DFT results

## WC-type NTa
r²SCAN, harmonic, at constant volume results
harmonic vibrational heat capacity at 298 K calculated with r2SCAN: 37.0 J/(mol K)
lab value: NTa (hexagonal): heat capacity = 40.6 J/(mol K) (298 K)